First-principles data

[DFT-r2SCAN] Au4 Ba1 Sr2 [Immm, orthorhombic]: interband part of Im ε(ω) at a photon energy of 3 eV = 6.0, interband part of Im ε(ω) at a photon energy of 5 eV = 5.1
[DFT-r2SCAN] Al1 C1 Gd3 [Pm-3m, cubic], neutral v_Al center, under aluminum-rich conditions: formation energy = 2.54 eV
[DFT-r2SCAN] C1 N1 Th1 [C2/m, monoclinic]: rms atomic displacement of thorium per Cartesian direction at 0 K = 0.027 Å, rms atomic displacement of carbon per Cartesian direction at 0 K = 0.072 Å, rms atomic displacement of nitrogen per Cartesian direction at 0 K = 0.055 Å
[r2SCAN+U] Fe1 Mg2 O6 Ta1 [R3, rhombohedral], 300 K: phonon thermal conductivity along the a axis = 7.6 W/(m·K), LTC along the b-axis = 7.6 W/(m·K), lattice part of the thermal conductivity along c = 8.0 W/(m·K)
[DFT-r2SCAN] Ge1 Rh6 Sb3 Sr1 [P-6m2, hexagonal]: Ge quadrupolar coupling constant CQ (absolute value) = 5.88 MHz, highest Ge NQR frequency = 0.979 MHz, main component Vzz of the EFG tensor at Sb = 11.4 ×10²¹ V/m², Sb-site field-gradient asymmetry parameter = 0.74, Sb quadrupolar coupling constant CQ (absolute value) = 150 MHz, highest Sb NQR frequency = 41.5 MHz
[HSE06 + SOC] SrBe3O4 [P-62c], electrons: highest power factor normalised by the relaxation time at 300 K = 2.9 ×10¹⁰ W/(m K² s), highest power factor normalised by the relaxation time at 600 K = 7.9 ×10¹⁰ W/(m K² s), highest power factor normalised by the relaxation time at 900 K = 14 ×10¹⁰ W/(m K² s)
[DFT-r2SCAN] N1 S3 Tb3 [Pnma, orthorhombic]: mean Tb Bader volume = 16.1 Å³, mean N Bader volume = 15.6 Å³, mean S Bader volume = 28.2 Å³
[DFT-HSE06] DyCu4In [F-43m]: S_undoped(300 K) with DOS scattering = -101 μV/K, S_undoped(600 K) with DOS scattering = -82 μV/K, S_undoped(900 K) with DOS scattering = -66 μV/K